Simulation summary

formula, space group, case, method, median mean free path of heat-carrying phonons [nm], v_median of heat-carrying phonons [km s⁻¹], median τ_ph (heat carriers) [ps]
PdSb2O6, P4_2/mnm, at T = 300 K, r²SCAN, 69, 3.2, 20
Ca2Ni3O8, C2/m, at 600 K, r2SCAN+U, 28, 3.8, 6.0